| Formula | Symmetry | System | Theory | Remark | Result |
|---|---|---|---|---|---|
| BeIn2SiN4 | I-42m | - | PBEsol | - | lowest optical phonon at the zone centre (negative if imaginary) 153.2 cm⁻¹; mean electronic relative permittivity 6.327; long-wavelength refractive index (mean over directions) 2.515 |
| TiTaAl | P63/mmc | - | HSE06 | - | theoretical band gap 0.00 eV |
| hexagonal MoTe2 | - | p-type carriers | r2SCAN + SOC | The undoped crystal's own electrons and holes change the coefficient by 10 μV/K or more up to 10¹⁹ per cm³ at 900 K, and the second set's often at heavier doping and lower temperature too. Those values, of which some even have their sign reversed, hang on the gap, and on giving electrons and holes the same relaxation time. r2SCAN usually makes a gap too narrow. HSE06 gives these bands a gap of 1.15 eV | Seebeck coefficient at 900 K (doping 1e+19 per cm³) 476 μV/K; Seebeck coefficient at 900 K (doping 1e+20 per cm³) 350 μV/K; Seebeck coefficient at 900 K (doping 1e+21 per cm³) 170 μV/K |
| Cu2MgIn2S5 | Cm | temperature: 600, bands: hse06, doping: 19 | Boltzmann transport at a constant relaxation time (r2SCAN's bands fitted to HSE06's, with spin-orbit coupling) | - | Seebeck coefficient with 10¹⁹ holes per cm³ at 600 K from the bands alone 404 μV/K; conductivity mass with 10¹⁹ holes per cm³ at 600 K 0.92 mₑ; complexity factor with 10¹⁹ holes per cm³ at 600 K 1.4; peak power factor with holes at 600 K for 10 fs 13.2 μW/(cm K²); peak power factor with holes at 600 K for 10 fs along the best axis 32.4 μW/(cm K²); ratio of the best axis's peak power factor with holes at 600 K to the worst axis's at that doping 25.4 |
| Hf3Si2 on AlGaAs2(110) | - | - | r2SCAN with HSE06 band edges | this method failed a lab check: a barrier's change between two contacts on one III–V crystal; this method failed a lab check: a barrier's change between two nitrides or other such compounds on Si or Ge | electron barrier 0.84 eV; hole barrier 0.90 eV |
| C10H18Cl4CoN2O2 | #2 | - | r2SCAN+rVV10 | - | electrons per atom (filled shells, N 2p) 3.0; band centre from the valence band top (filled shells, N 2p) -7.94 eV; electrons per atom (filled shells, H 1s) 0.6; band centre from the valence band top (filled shells, H 1s) -6.58 eV; electrons per atom (filled shells, Co 3d) 7.3; band centre from the valence band top (filled shells, Co 3d) -2.09 eV |
| PbMnO3 | P2/c | - | HSE06 | - | sizes of the largest moments within atomic spheres (Mn) 3.02 μB; sizes of the largest moments within atomic spheres (O) 0.15 μB |
| ScTi3S4 | #187 | - | r2SCAN | - | volume 15.6 Å³ per atom |
| Y4CuTe3 | #65 | - | r2SCAN+rVV10 | - | wavelength (dip in reflectance) 510 nm; reflectance (dip in reflectance) 23 % |
| Nb13Ru3 | #38 | - | r2SCAN | - | plasma frequency 5.66 eV; rms Fermi velocity 5.83 ×10⁵ m/s; resistivity times mean free path 9.72 ×10⁻¹⁶ Ω m²; lowest plasma frequency 5.56 eV; highest plasma frequency 5.84 eV; resistivity times mean free path along best axis 9.22 ×10⁻¹⁶ Ω m² |
| Y3Cu2Si4 | #12 | - | r2SCAN | - | field gradient Vzz (Cu) 3.34 ×10²¹ V/m²; field gradient's asymmetry (Cu) 0.37; quadrupole coupling size (Cu) 17.7 MHz; highest NQR line (Cu) 9.08 MHz |
| Ba3Cu2Sb4 | #12 | - | r2SCAN+rVV10 | - | states at the Fermi level per eV per atom of its element (Ba 5d) 0.27; states at the Fermi level per eV per atom of its element (Cu 3d) 0.20; states at the Fermi level per eV per atom of its element (Sb 5s) 0.019; states at the Fermi level per eV per atom of its element (Sb 5p) 0.59 |
| cubic Lu2O3(110) on a fcc Ag(110) substrate | - | - | r2SCAN+rVV10 | this method missed its lab check | static permittivity of the film's bulk crystal along the normal 11.8; electronic permittivity of the film's bulk crystal along the normal 3.94 |
| Ba2Cu3ScO6 | P4/mmm | - | r2SCAN+U | - | theoretical band gap 1.04 eV |
| PtPd | Pmmn | - | EAM (force field) | - | bulk modulus 265 GPa |
| Ag2InGaS4 | #82 | - | strained cells' levels (r2SCAN, without spin-orbit coupling) | - | holes' deformation potential 2.6 eV |
| Rh3IrSn4 | #6 | - | r2SCAN | - | states at Fermi level with spin-orbit coupling 0.40 per eV per atom |
| RbAgZrSeS2 | P21/m | - | a fit to the RPA's screening (on r2SCAN's bands) | - | inverse range of the screening 1.24 Å⁻¹ |
| Nb10SnPb | C2/m | -0.75% uniaxial strain along [100] | HSE06 | - | density of states within about 0.4 eV of the Fermi level 0.622 states/eV per atom; energy relative to the unstrained cell 0.591 meV/atom; uniaxial stress, positive in tension -1.168 GPa |
| Sr2CoRuSi2 | #115 | - | r2SCAN+rVV10 | - | exfoliation energy 47.1 meV/Å²; exfoliation energy 130 meV/atom; layer states at Fermi level 0.60 per eV per atom; layer work function 2.82 eV; layer thickness between outermost nuclei 5.07 Å |
| PtSe2 | R-3m | at 600 K | r2SCAN+rVV10 | - | cubic forces at classical thermal displacements percent of harmonic 20; four phonon percent of heat carrying phonons scattering 10; tunnelling percent of conductivity 0.00 |
| Y6ZnSe4 | #63 | - | r2SCAN+rVV10 | - | field gradient Vzz (Zn) -0.93 ×10²¹ V/m²; field gradient's asymmetry (Zn) 0.71; quadrupole coupling size (Zn) 2.74 MHz; highest NQR line (Zn) 0.760 MHz |
| wolframite-type InVO4 | #13 | lithium replacing vanadium (Li_V), 1 out of 4 | HSE06 | - | theoretical gap between filled and empty levels 0.270 eV; net spin moment of the cell 4 μB; largest spin moment on one atom 0.605 μB |
| Zr4CN3 | P-1 | neutral Zr vacancy (site 5 of 5), 32-atom cell | r2SCAN+D3(BJ)-ATM | - | density of states within about 0.4 eV of the Fermi level 0.233 states/eV per atom |
| TiCo6Al6 | Immm | - | r2SCAN | - | net moment 0.71 μB per atom |
| Ca3Ge2P4 | #14 | free carriers (electrons) | HSE06 + SOC | - | highest power factor over relaxation time (300 K) 10 ×10¹⁰ W/(m K² s); highest power factor over relaxation time (600 K) 29 ×10¹⁰ W/(m K² s); highest power factor over relaxation time (900 K) 44 ×10¹⁰ W/(m K² s) |
| SrZn2F6 | #162 | - | r2SCAN | - | hole mass (in the ab plane) 5.5 m_e; hole mass (along c) 42 m_e |
| Mg3Al2N4 | C2/c | - | HSE06 | - | theoretical band gap 4.10 eV |
| C14H32I4P2Se2 | P-1 | - | r2SCAN+rVV10 | - | electron mass (at 6° from [101]) 3.8 m_e; electron mass (at 9° from the normal to the ac plane) 37 m_e |
| Zr5Zn2Sb | #140 | - | r2SCAN | - | quadrupole coupling size (Sb) 63.3 MHz; highest NQR line (Sb) 19.0 MHz |
| SrNiRhAs2 | P4/nmm | - | r2SCAN | metallic, and in good metals electrons carry most of the heat | bulk over shear modulus 2.19; longitudinal sound speed 4.89 km/s; transverse sound speed 2.60 km/s; mean sound speed 2.91 km/s; Debye temperature 332 K; minimum lattice thermal conductivity 0.83 W/(m K) |
| Sr2OsBiO6 | R-3 | on the lattice of Ba2OsBiO6 | PBEsol | - | elastic constant C44 40.94 GPa; largest spin moment on one atom 1.991 μB; Poisson's ratio (Hill average) 0.320; longitudinal speed of sound in a polycrystal 4.640 km/s; transverse speed of sound in a polycrystal 2.385 km/s; elastic Debye temperature 321.2 K |